Calculated properties

Compound	Space group	Method	Result
YOH	P4/nmm	MACE-MPA-0 (machine-learned potential)	unit cell volume 302.9 Å³; number of atoms in the cell 24
MoCo2Al	Fm-3m	DFT (LDA)	unit-cell volume (16 atoms) 191.4 Å³; volume per atom 11.96 Å³
TiAg	R-3m	DFT-HSE06	unit cell volume (hexagonal axes, 6 atoms) 103.0 Å³
Mo2SiC	Imm2	OFR2	volume of the conventional unit cell 95.38 Å³; number of atoms in the cell 8
Nb3MoS8	P-6m2	PBE+D3(BJ)	unit cell volume (12 atoms) 220.4 Å³; volume per atom 18.37 Å³
Ru2Al3	I4/mmm	DFT-PBEsol	unit cell volume (Z = 2) 134.6 Å³
Cs3AuSe2	R-3c	r2SCAN+rVV10	unit cell volume (hexagonal axes, 36 atoms) 1553 Å³
CaLa2AgAl3Ge2	Amm2	DFT-PBEsol	volume of the unit cell 395.6 Å³; number of formula units Z 2; volume per atom 21.98 Å³